La-Ir-In compound LaIrIn₂ [Cmcm, no. 63], dilute Cu dopant by r²SCAN (remark: it replaces Ir) → dissolution energy at saturation 0.32 eV, ΔV 0.1 Å³ per solute atom
strontium rhodium oxide Sr₂RhO₄ [I4/mmm, no. 139], dilute Al dopant by r²SCAN (remark: it replaces Rh) → dissolution energy at saturation -0.02 eV, ΔV -7.0 Å³ per solute atom
η-carbide-type W₃Fe₃N, dilute O_N center by r²SCAN → dissolution energy at saturation 1.91 eV, ΔV 0.0 Å³ per solute atom
Ru9Zn7Sb8 [Fm-3m], dilute Ge solute by r²SCAN (remark: it replaces Zn) → dissolution energy at saturation -0.26 eV, ΔV 1.3 Å³ per solute atom
La2Rh3Au4 [Fmmm], dilute Mn solute by r²SCAN (remark: it replaces Rh) → dissolution energy at saturation 0.30 eV, ΔV 0.8 Å³ per solute atom, impurity magnetic moment 4.0 μ_B
SrCuSn2 [Cmcm], dilute Si solute by r²SCAN (remark: it replaces Sn) → dissolution energy at saturation 0.53 eV, ΔV -13.7 Å³ per solute atom
Sc-Mn-Sn compound ScMn₆Sn₆ [P6/mmm, no. 191], dilute Cr dopant by r²SCAN (remark: it replaces Mn) → dissolution energy at saturation 0.26 eV, ΔV 2.3 Å³ per solute atom, impurity magnetic moment 3.1 μ_B
Ta-W compound TaW [Fd3̄m, no. 227], dilute Al dopant by r²SCAN (remark: it replaces Ta) → dissolution energy at saturation 0.86 eV, ΔV -2.2 Å³ per solute atom
hexagonal Mn3Sn [P63/mmc], dilute Ag solute by r²SCAN (remark: it replaces Mn) → dissolution energy at saturation 0.32 eV, ΔV 5.6 Å³ per solute atom
MgPd5P [P4/mmm], dilute F solute on P's site by r²SCAN → dissolution energy at saturation 4.53 eV, ΔV 0.2 Å³ per solute atom
cubic Laves phase LaNi₂, dilute Cu dopant by r²SCAN (remark: it replaces La) → dissolution energy at saturation 0.13 eV, ΔV -9.0 Å³ per solute atom
Ti3B4 [Immm], dilute Mg solute on Ti's site by r²SCAN → dissolution energy at saturation 2.43 eV, ΔV 1.8 Å³ per solute atom
cubic antiperovskite Ba₃SnO, dilute Cu dopant by r2SCAN+rVV10 (remark: it replaces Sn) → dissolution energy at saturation 0.86 eV, ΔV -3.9 Å³ per solute atom, impurity magnetic moment 0.4 μ_B, E_bind of the solute with its most strongly bound neighboring vacancy 0.76 eV
Ni2Ge [Pnma], dilute Ga solute by r²SCAN (remark: it replaces Ge) → dissolution energy at saturation -0.07 eV, ΔV -0.5 Å³ per solute atom
NiSi [Pmmn], dilute As solute by r²SCAN (remark: it replaces Si) → dissolution energy at saturation 1.18 eV, ΔV 4.1 Å³ per solute atom
scandium zirconium nitride ScZrN₂ [P4/mmm, no. 123], dilute In dopant by r²SCAN (remark: it replaces Sc) → dissolution energy at saturation 2.01 eV, ΔV 2.9 Å³ per solute atom
calcium ruthenium oxide Ca₂RuO₄ [P2₁/c, no. 14], dilute Si dopant by r²SCAN (remark: it replaces Ru) → dissolution energy at saturation 1.53 eV, ΔV -11.5 Å³ per solute atom
SrRh2Ga2 [Fddd], dilute Cr solute by r²SCAN (remark: it replaces Ga) → dissolution energy at saturation 1.18 eV, ΔV -0.7 Å³ per solute atom, impurity magnetic moment 2.9 μ_B